Calculated properties

Y₄BiTeSe₂ in #10
functional: r²SCAN+rVV10
reflectivity at 450 nm: 28 %
reflectivity at 550 nm: 27 %
reflectivity at 633 nm: 34 %
reflectivity at 650 nm: 35 %

Ba2CaCuGa2F14 in C2/c
functional: r²SCAN+U
ΔE_hull: 0.0 meV/atom
ρ_calc: 4.85 g/cc

Ba2InTaO6 in Fm-3m
functional: HSE06 hybrid DFT
softest optical mode frequency at q = 0 (negative if unstable): 56.98 cm⁻¹

Li₂MgGeBr₆ in #146
functional: HSE06 hybrid DFT
calculated energy band gap: 4.13 eV

Sc-Ir compound Sc₃Ir₂ in #164
functional: r2SCAN meta-GGA
absorption cross section per unit volume of a small sphere in water from 400 to 700 nm: 14 μm²/μm³
absorption cross section per unit volume of a small sphere in water from 700 to 1350 nm: 7.2 μm²/μm³

CuAu-type NaBi
functional: r²SCAN+rVV10
ε1 at 633 nm: -11
dielectric loss factor ε″ at 633 nm wavelength: 1.2

Ir-Bi compound IrBi₃ in #62
functional: DFT-LDA
ρ_calc: 12.93 g/cc
DOS(EF): 0.52 per eV per atom

Hf-Ta-Cd compound HfTaCd in #129, with the lattice vectors of HfTaAg
functional: r2SCAN meta-GGA
ρab (phonon-limited, 300 K): 29.66 uOhm cm
phonon-induced electrical resistivity in the c direction at 300 K: 78.11 uOhm cm
electron-phonon mass enhancement parameter λ: 0.572
electronic mean free path at T = 300 K: 4.428 nm